Ni2AlSi3 [I-42d]
functional: DFT-r2SCAN
r2SCAN resistivity of a square wire of width 8 nm at 300 K, including any spin-orbit correction: 18.9 micro-ohm cm
r2SCAN Drude scattering time τ of electrons at 300 K, including any SOC correction: 23.6 fs
phonon-limited resistivity at 77 K from the Ziman formula (r2SCAN, including any spin-orbit correction): 0.44 micro-ohm cm
unscreened plasma frequency (r2SCAN, spin-orbit corrected where applicable): 6.12 eV
(1/ρ)(dρ/dT) of the phonon-limited resistivity at 300 K in r2SCAN with any SOC correction: 0.423 % per K
r2SCAN electrical resistivity anisotropy ratio (max/min, including any SOC correction): 1.04